At the PBE0 level, W10O29 [P2/m, No. 10] shows a unit-cell volume (78 atoms) of 1068 Å³ and a volume per atom of 13.69 Å³.